First-principles data

Calculations on Ga$_{2}$SiSe [I-42d] with derived from AMSET without the carriers' screening of phonons (r2SCAN's bands fitted to HSE06's, with spin-orbit coupling), and from the phonons' Boltzmann equation (r2SCAN) yield a peak p-type ZT at 600 K with the lattice thermal conductivity scaled from 300 K of 0.368.
With derived from AMSET without the carriers' screening of phonons (r2SCAN's bands fitted to HSE06's, with spin-orbit coupling), and from the phonons' Boltzmann equation (r2SCAN+rVV10), we obtain for K2ZnSe2 [Ibam] a peak p-type ZT at 600 K with the lattice thermal conductivity scaled from 300 K of 0.142.